- monoclinic TiS2O6 (P2_1/c): r2SCAN+U bulk elastic modulus 45 GPa